Crystal; Symmetry; Method; Result
orthorhombic YInGaSn; Pmmm, No. 47; DFT (r2SCAN); "unit cell volume 93.16 Å³; number of formula units Z 1"
zinc-blende NaCl; -; r²SCAN+rVV10; unit cell volume (8 atoms) 231.2 Å³